First-principles data

We ran DFT-r2SCAN on EuIr3Ge7 (europium iridium germanide) (R-3c, No. 167) and found that its 4s-projected electron count per Ge site in the occupied bands is 1.4, its occupied Ge 4s band centre relative to E_F is -8.72 eV, its 4p-projected electron count per Ge site in the occupied bands is 2.6 and its occupied Ge 4p band centre relative to E_F is -4.11 eV.
We ran PET-OMat-S (machine-learned potential) on K2MnGeF6 (R-3, No. 148) ((0001) biaxial strain, ε = -1%) and found that its strain energy is 0.908 meV per atom and its ⟨σ_∥⟩ (tension positive) is -0.891 GPa.
When P63mc ZnO(11-20) on Cm ScAl3N4(010) [wurtzite (11-20)] is calculated with r²SCAN+rVV10 with HSE06 band edges, the valence band offset ΔE_v (positive if lower in ScAl3N4) is -0.338 eV and the conduction band offset ΔE_c (positive if lower in ScAl3N4) is -2.86 eV.
When C8H18MnN16O6 (P-1, No. 2) is calculated with r²SCAN+rVV10, the modulus of elasticity in shear is 11.0 GPa, the Young modulus is 28.9 GPa, the ν is 0.31, the mass density is 1.79 g/cc, the B is 19.2 GPa and the universal anisotropic index is 6.6.
We ran DFT-r2SCAN on MgCo2Ge2 (magnesium cobalt germanide) (I4/mmm, No. 139) and found that its mass density is 6.49 g/cc, its energy above the lowest-energy combination of other phases is 84 meV per atom, its cohesive energy is 3.87 eV atom⁻¹ and its total density of states (TDOS) at E_F is 0.38 per eV per atom.
When BaRu2Ge2B (P4/mmm, No. 123) is calculated with DFT-r2SCAN, the electric field gradient (EFG) V_zz at barium nuclei is -8.52 ×10²¹ V/m², the EFG asymmetry parameter η at the Ba site is 0.00, the Ba quadrupolar coupling constant C_Q (absolute value) is 48.6 MHz, the Ba NQR frequency ν_NQR (highest line) is 24.3 MHz, the electric field gradient (EFG) V_zz at ruthenium nuclei is -3.75 ×10²¹ V/m² and the EFG asymmetry parameter η at the Ru site is 0.87.
We ran DFT-r2SCAN on ScTiGe4 (scandium titanium germanide) (Amm2, No. 38) and found that its mean atoms-in-molecules (AIM) charge on Sc is 1.49 e, its mean atoms-in-molecules (AIM) charge on Ti is 1.32 e and its mean atoms-in-molecules (AIM) charge on Ge is -0.70 e.
When GaSiTe4 (I-4, No. 82) is calculated with r²SCAN+rVV10, the minimum Si–Te interatomic distance is 2.52 Å and the minimum Ga–Te interatomic distance is 2.63 Å.
When LaRuSi (lanthanum ruthenium silicide) (P4/nmm, No. 129) is calculated with DFT-r2SCAN, the 3p-projected electron count per Si site in the occupied bands is 2.7 and the occupied Si 3p band centre relative to E_F is -3.06 eV.
When V2MoS5Te (P3m1) is calculated with HSE06+D3(BJ), the magnetic moment is 0.24 μ_B/atom.
When LaTi2Co2 intermetallic (Fmmm, No. 69) is calculated with DFT-PBEsol, the V/N is 17.1 Å³ per atom.
When triclinic samarium orthoborate is calculated with DFT-r2SCAN, the powder d_eff is 0.00 pm/V and the max. d_SHG (all polarizations parallel) is 0.00 pm/V.
We ran DFT-r2SCAN on ScFe3Al2 intermetallic (C2/m, No. 12) and found that its modulus of elasticity in shear is 33 GPa and its Young modulus is 90 GPa.
When PdCrTaO6 (palladium chromium tantalum oxide) (P4_2nm, No. 102) is calculated with r²SCAN+U, the bulk modulus K is 234 GPa.
When LuAlO3 (Cmcm) is calculated with DFT-r2SCAN, the formation energy per atom is -3.50 eV atom⁻¹.
We ran DFT-r2SCAN on FeSeS (Pmn2_1, No. 31) and found that its energy above the convex hull is 32 meV per atom, its cohesive energy is 3.77 eV atom⁻¹ and its mass density is 6.18 g/cc.